Simulation summary

Within DFT-r2SCAN, a (001)-oriented surface of kravtsovite (PdAg₂S) (half a plane of Pd termination above Ag₂S) is found to have a displacement of surface palladium atoms away from the middle of the slab of -0.35 Å.
Ba₂FeO₄(011) surface (P2₁/c) (O termination above BaO₂) was studied in r2SCAN+U, where its displacement of surface oxygen atoms away from the middle of the slab equals -0.14 Å.
Within r2SCAN+rVV10, the (001) surface of InSbSe3 (Pnma) (ending in Se over Sb) is found to have a displacement of surface selenium atoms away from the middle of the slab of 0.01 Å.
A (010)-oriented surface of cesium yttrium pyrophosphate (CsYP₂O₇) (P2₁/c) (O termination above O, O and O) was studied in DFT-r2SCAN, where its displacement of surface oxygen atoms away from the middle of the slab equals 0.05 Å.
Within DFT-r2SCAN, NaBaPdH₃(0001) surface (P6₃/mmc) (half a plane of Na termination above BaPdH₃) is found to have a displacement of surface sodium atoms away from the middle of the slab of 0.10 Å.
Within DFT-r2SCAN, the (001) surface of Al2GeSe (I-42d) (ending in half a plane of Al over GeSe) is found to have a displacement of surface aluminum atoms away from the middle of the slab of -1.83 Å.
Within DFT-r2SCAN, Ca₃SiO(001) surface (Pnma) (2 Ca termination above Ca) (remark: The ionisation energy lies outside the usual range, so it may be wrong) is found to have a displacement of surface calcium atoms away from the middle of the slab of -0.36 Å.
Within r2SCAN+U, a (010)-oriented surface of SrCo(AsO₄)(OH) (P2₁2₁2₁) (O termination above H and 2 O) is found to have a displacement of surface oxygen atoms away from the middle of the slab of -0.16 Å.
MgTiIrAl(110) surface (F-43m) (MgTiIrAl termination above MgTiIrAl) was studied in DFT-r2SCAN, where its displacement of surface magnesium atoms away from the middle of the slab equals 0.82 Å, its displacement of surface iridium atoms away from the middle of the slab equals -0.21 Å, its displacement of surface aluminum atoms away from the middle of the slab equals -0.02 Å and its displacement of surface titanium atoms away from the middle of the slab equals -0.09 Å.
Gd₂US₅(110) surface (Pnma) (S termination above 2 S) was studied in DFT-r2SCAN, where its displacement of surface sulfur atoms away from the middle of the slab equals -0.17 Å.
Within DFT-r2SCAN, CoAuS₂(01-12) surface (R-3m) (S termination above CoAu) is found to have a displacement of surface sulfur atoms away from the middle of the slab of -0.12 Å.
Within r2SCAN+rVV10, Zr₂Te₃(0001) surface (R-3) (half a plane of Zr termination above 3 Te) is found to have a displacement of surface zirconium atoms away from the middle of the slab of -0.43 Å.
SrMgAsF(101) surface (P4/nmm) (Sr termination above MgF) was studied in DFT-r2SCAN, where its displacement of surface strontium atoms away from the middle of the slab equals -0.35 Å.
The (102) surface of Be2SeS (I-42d) (ending in Be2SeS over Be2SeS) was studied in DFT-r2SCAN, where its displacement of surface beryllium atoms away from the middle of the slab equals -0.40 Å, its displacement of surface selenium atoms away from the middle of the slab equals 0.16 Å and its displacement of surface sulfur atoms away from the middle of the slab equals 0.04 Å.
Within DFT-r2SCAN, a (10-10)-oriented surface of titanium(II) sulfide (TiS) (P6₃/mmc) (S termination above 2 Ti) is found to have a displacement of surface sulfur atoms away from the middle of the slab of 0.04 Å.
Ag₂TeSeS₂(010) surface (Cc) (S termination above Ag) was studied in r2SCAN+rVV10, where its displacement of surface sulfur atoms away from the middle of the slab equals -0.06 Å.
Within DFT-r2SCAN, CoPt₄(001) surface (I4/mmm) (Pt termination above Pt and Co) is found to have a displacement of surface platinum atoms away from the middle of the slab of -0.06 Å.
Within r2SCAN+U, Mg₃VO₄(121) surface (P2/c) (Mg₃VO₄ termination above Mg₃VO₄) is found to have a displacement of surface oxygen atoms away from the middle of the slab of 0.01 Å, a displacement of surface vanadium atoms away from the middle of the slab of 0.00 Å and a displacement of surface magnesium atoms away from the middle of the slab of -0.04 Å.
The (001) surface of KNiGa2(PO4)3·2H2O (C2/c) (ending in O over half a plane of H and OH) was studied in r2SCAN+U, where its displacement of surface oxygen atoms away from the middle of the slab equals 0.69 Å.
Dy₂Cu(SO₄)₂(TeO₃)₂(011) surface (P-1) (half a plane of O termination above half a plane of S₂O₂, O, half a plane of O and Dy) was studied in DFT-r2SCAN, where its displacement of surface oxygen atoms away from the middle of the slab equals -0.09 Å.
LiNb₁₀O₁₈(001) surface (P2₁/c) (half a plane of O termination above O, Nb, half a plane of O, Nb, 2 O, Nb, O, O, O, Nb, O, Nb, Li, Nb, O, Nb, O, O, O, Nb, 2 O, Nb and 2 O) was studied in DFT-r2SCAN, where its displacement of surface oxygen atoms away from the middle of the slab equals -0.03 Å.
V₄SiSe₄S₄(110) surface (F-43m) (half a plane of Se₂S₂ termination above V, V₂SiSe₂S₂, V and Se₂S₂) was studied in DFT-r2SCAN, where its displacement of surface sulfur atoms away from the middle of the slab equals -0.10 Å and its displacement of surface selenium atoms away from the middle of the slab equals -0.09 Å.
PtCu₄(101) surface (I4/m) (Cu termination above Cu and Pt) was studied in DFT-r2SCAN, where its displacement of surface copper atoms away from the middle of the slab equals -0.22 Å.
beta-rubidium oxalate(010) surface (RbO termination above C) was studied in DFT-r2SCAN, where its displacement of surface rubidium atoms away from the middle of the slab equals -0.12 Å and its displacement of surface oxygen atoms away from the middle of the slab equals -0.01 Å.